First-principles data

formula & space group & case & theory & remark & result \\
\hline
SrMgAgSi2 & I-4m2 & - & r²SCAN & - & G-modulus 49.1 GPa; Young's modulus (Y) 118 GPa; Poisson coefficient 0.20; ρ 4.35 g/cm^3; bulk modulus −V(∂P/∂V) 65.3 GPa; A^U 0.14 \\
SmPS4 & I4_1/acd & T/K = 600 & r²SCAN & - & ω at 50% κph accumulation 31 cm⁻¹; ω at 90% κph accumulation 60 cm⁻¹ \\
Hf5Ga2C3 & R-3m & NM calculation & r²SCAN & - & enthalpy of formation -0.91 eV atom⁻¹ \\
LuGaO3 & P6_3cm & T/K = 600 & r²SCAN & - & cubic anharmonic force as a percentage of the harmonic force at classical thermal displacements 21; percentage contribution of four-phonon processes to the scattering of heat-carrying phonons 6; coherence contribution to lattice thermal conductivity in percent 11 \\
SnSi11 & P-4m2 & - & GFN1-xTB (tight binding) & - & modulus of rigidity (Hill average) 41.15 GPa; Young's modulus (Voigt–Reuss–Hill average) 105.7 GPa; single-crystal elastic constant C11 143.9 GPa; single-crystal elastic constant C12 38.04 GPa; single-crystal elastic constant C13 61.73 GPa \\
SrMgAgSn2 & I-4m2 & Sn-119 Mossbauer data & r²SCAN & - & chemical isomer shift of tin relative to SnO2 or CaSnO3 1.89 mm/s; quadrupole splitting (QS) at the Sn site 0.97 mm/s; principal component of the electric field gradient at the tin site -10.7 ×10²¹ V/m²; EFG asymmetry (Sn) 0.80 \\
Sr6PN2Cl3 & C2/m & - & r2SCAN+rVV10 & - & me* at 13° from c 0.55 m_0; electron effective mass m* along a direction tilted 13° from the reciprocal axis a* 0.57 m_0; electron mass parallel to the b-axis 0.62 m_0 \\
Ba2Pt4CuSn3 & P-4m2 & - & r²SCAN & - & absorption cross section per unit volume of a small sphere in water from 400 to 700 nm 26 μm²/μm³; absorption cross section per unit volume of a small sphere in water from 700 to 1350 nm 7.4 μm²/μm³ \\
stack of two ThSe3 monolayers & - & - & r2SCAN+rVV10 & this method failed a lab check: work of separation & interfacial work of separation 0.278 J/m^2 \\
Li2CePaSe4 & P2/m & - & r²SCAN & - & closest Li–Se contact distance 2.84 Å; closest Pa–Se contact distance 2.90 Å; closest Ce–Se contact distance 2.97 Å \\
Hg2Nb2O7 & Fd-3m & - & r²SCAN & - & volume 13.1 Å3/atom \\
InGaZnO4 & P2/m & Mg on Zn's site next to N on O's site, an ordered alloy & HSE & - & binding energy Eb (isolated defects minus complex) for EF = Ev + Eg/2 -0.16 eV; binding energy Eb (isolated defects minus complex) for n-type limit, EF = Ec -0.08 eV; binding energy Eb (isolated defects minus complex) for neutral defects -0.16 eV \\
Cs2CoS2F & P-3m1 & under uniaxial strain of +1.5% in the [0001] direction & r2SCAN+rVV10 & - & volume 21.9 Å3/atom \\
Ba2AlSnS5 & Cmc2_1 & - & r2SCAN+rVV10 & - & Fermi-level density of states 0.14 per eV per atom \\
ordered PbZr0.4Ti0.6O3 & Pmm2 & Va(O), site multiplicity 2, Wyckoff letter h, frac. coords 0.5 0.1 0.89 & r2SCAN with HSE06 band edges & further charges may be stable & zero-phonon line (ZPL) for hole capture at q = 0 2.48 eV; mean phonon energy ħω for hole capture at q = 0 44 meV; luminescence band width at 300 K for capture of a hole by the defect with charge 0 0.56 eV \\
Mg4In5 & I4/mmm & - & r²SCAN & - & number of electrons in occupied 5s states per In atom 1.4; occupied In 5s band center relative to the Fermi level -5.14 eV; number of electrons in occupied 5p states per In atom 2.4; occupied In 5p band center relative to the Fermi level -3.31 eV \\
Cu2Se3O6 & P-1 & - & r2SCAN+rVV10 shifted to the HSE06 gap & - & calculated E_onset − Eg 0.00 eV; E_onset (direct absorption, α = 10/μm) 0.85 eV; direct absorption coefficient at 589 nm 13 per μm; ideal solar cell efficiency for a 0.5 μm thick absorber with direct absorption only 23.9 % \\
Ni2CuIn & P4/mmm & - & HSE & - & calculated VBM–CBM gap 0.00 eV \\
Ni3Pd3Cd2 & P-6m2 & 1 + 1 superlattice & r²SCAN & - & volume 14.6 Å3/atom \\
Y4AuAl3 & P4/mmm & - & r²SCAN & - & elastic stiffness constant C11 96.0 GPa; elastic stiffness constant C12 60.9 GPa; elastic stiffness constant C13 59.7 GPa; elastic stiffness constant C33 90.4 GPa; elastic stiffness constant C44 56.0 GPa; elastic stiffness constant C66 55.8 GPa \\
YZrCo8B2 & Cmmm & - & r²SCAN & - & closest Co–B contact distance 2.03 Å; Co–Co nearest-neighbor distance 2.39 Å; closest Y–Co contact distance 2.79 Å; closest Zr–B contact distance 2.81 Å \\
Zn4InAs3 & R-3m & electrons & r2SCAN with spin–orbit coupling & The undoped crystal's own electrons and holes change the coefficient by 10 μV/K or more up to 10²¹ per cm³ at 300 K, up to 10²¹ at 600 K and up to 10²¹ at 900 K, and the second set's often at heavier doping and lower temperature too. Those values hang on the overlap, and on giving electrons and holes the same relaxation time. r2SCAN can close a real gap. HSE06 gives these bands no gap & thermopower at 300 K for a doping level of 1e+18 cm⁻³ -6 μV K⁻¹; thermopower at 300 K for a doping level of 1e+19 cm⁻³ -6 μV K⁻¹; thermopower at 300 K for a doping level of 1e+20 cm⁻³ -6 μV K⁻¹; thermopower at 300 K for a doping level of 1e+21 cm⁻³ -10 μV K⁻¹ \\
W8Hg & I4/mmm & under uniaxial strain of +1.2% in the [001] direction & CHGNet 0.3.0 (machine-learned potential) & - & strain-induced change in total energy 0.863 meV per atom; uniaxial tensile stress (negative in compression) 1.293 GPa \\
Ra6NpO8 & Fm-3m & - & r2SCAN+U & - & net magnetization 0.20 μ_B/atom \\